Simulation summary

When Rb4O15 in P1 is calculated with r2SCAN, the cell volume V (19 atoms) is 347.9 Å³.
We ran TPSS on LuH3O3 in P63 (remark: doubtful: the cell may not be fully relaxed) and found that its cell volume V (14 atoms) is 108.1 Å³.
When MgCuInSn in P3m1 is calculated with optB86b-vdW, the cell volume V is 88.86 Å³ and the number of formula units Z is 1.
We ran HSE06 on Ba24CrW7O48 in Fm-3m and found that its cell volume V (320 atoms) is 5472 Å³.
When Sc2CF2 in P-3m1 is calculated with PET-MAD-S 1.6+D3(BJ) (machine-learned potential), the cell volume V is 61.81 Å³ and the number of atoms in the cell is 5.
When Ir2OS3 in Cm is calculated with r2SCAN+rVV10, the cell volume V (Z = 26) is 2434 Å³ and the volume per atom is 15.60 Å³.
When LiCrSe2 in P-3m1 is calculated with PET-OMat-S (machine-learned potential), the cell volume V (Z = 1) is 74.12 Å³.
We ran r2SCAN on Ti4SiN3 in P63/mmc and found that its cell volume V is 174.2 Å³ and its number of formula units Z is 2.
When Ga2AlAs3 in P63mc is calculated with PBEsol, the cell volume V (Z = 2) is 272.6 Å³.
When Sr2Si5N8 in Pmn21 is calculated with r2SCAN, the cell volume V (30 atoms) is 363.9 Å³ and the volume per atom is 12.13 Å³.
When sodium orthoplumbate (Na4PbO4) in P-1 is calculated with r2SCAN, the cell volume V (18 atoms) is 277.9 Å³.
We ran HSEsol on Ti2MoPt in P4/mmm and found that its cell volume V is 60.51 Å³, its number of atoms in the cell is 4 and its volume per atom is 15.13 Å³.
We ran MEAM (force field) on AgCu9 in P4/mmm and found that its cell volume V (Z = 1) is 123.2 Å³.
When BaFeNO5 in Cm is calculated with PBE+U, the cell volume V (32 atoms) is 532.8 Å³.
When chalcopyrite copper indium sulfide in I-42d is calculated with PBE, the cell volume V (16 atoms) is 349.3 Å³ and the volume per atom is 21.83 Å³.
When niobium phosphide (NbP) in I41md is calculated with PBE, the cell volume V (8 atoms) is 127.8 Å³.
We ran rMS-RPBEl on V2Cu2C in R-3m and found that its cell volume V (hexagonal axes, Z = 3) is 174.5 Å³.
We ran r2SCAN on SnGeS3 in P21/c and found that its cell volume V is 534.2 Å³ and its number of formula units Z is 4.
When BaPtInSn2 in Imm2 is calculated with r2SCAN, the cell volume V is 270.9 Å³, the number of formula units Z is 2 and the volume per atom is 27.09 Å³.
When AlB7N8 in Imm2 is calculated with PBE+D3(BJ), the cell volume V is 310.6 Å³, the number of atoms in the cell is 32 and the volume per atom is 9.707 Å³.
When BAlNP in Pmc21 is calculated with PBEsol, the cell volume V (8 atoms) is 92.13 Å³ and the volume per atom is 11.52 Å³.
When FeHf2Ga2 in P4/mbm is calculated with PBEsol, the cell volume V (10 atoms) is 166.4 Å³.
When Zn2SnGeP4 in I-4 is calculated with r2SCAN, the cell volume V is 339.7 Å³, the number of formula units Z is 2 and the volume per atom is 21.23 Å³.
When eta-AuSn4 in Ccce is calculated with r2SCAN, the cell volume V (20 atoms) is 510.1 Å³.
When RbCd2Sb2 in I4/mmm is calculated with PBEsol, the cell volume V (Z = 2) is 302.1 Å³.
We ran HSE06 on Ti2PtNiGe2 in R3m and found that its cell volume V (hexagonal axes) is 289.3 Å³ and its number of formula units Z is 3.
When Sr2NiMoS6 in Fm-3m is calculated with PBEsol, the cell volume V (Z = 4) is 794.8 Å³ and the volume per atom is 19.87 Å³.
We ran PBE on tetragonal YC2 in I4/mmm and found that its cell volume V (6 atoms) is 83.76 Å³ and its volume per atom is 13.96 Å³.
We ran PBEsol on In7AsSb6 in I-4m2 and found that its cell volume V (28 atoms) is 942.8 Å³ and its volume per atom is 33.67 Å³.
We ran HSE06 on Al4H6C3(BP4O16)(PO4) in P21 and found that its cell volume V (78 atoms) is 991.4 Å³.
When ZrRh3Au2 in R3m is calculated with r2SCAN, the cell volume V (hexagonal axes) is 296.6 Å³ and the number of formula units Z is 3.
When Mg14NiGa in Amm2 is calculated with r2SCAN, the cell volume V is 665.0 Å³, the number of atoms in the cell is 32 and the volume per atom is 20.78 Å³.